DFT results

indium monoselenide [#58], 300 K / r2SCAN+rVV10 / κL along a in a single 100 nm grain 1.5 W/mK / b-axis κph within one 100 nm crystallite 2.6 W/mK / lattice contribution to the thermal conductivity along c within one grain of size 100 nm 3.0 W/mK
Mg2WMoO6 [#1] / r2SCAN+U / average volume per atom 11.0 Å³ per atom